compound	space group	theory	shear modulus [GPa]	Young's modulus [GPa]	Poisson ratio	density [g/cm³]	hydrostatic bulk modulus [GPa]	universal anisotropy index
orthorhombic Cr2LaO8Sr3	Amm2	r2SCAN+U	87.9	221	0.26	5.75	151	0.04